Calculated properties

crystal; space group; functional; inverse range of the screening [Å⁻¹]
ordered Hf0.5Zr0.5O2; P212121; a fit to the RPA's screening (on r2SCAN's bands); 1.46
trigonal PdMgTeO6; P321; a fit to the RPA's screening (on r2SCAN's bands); 1.39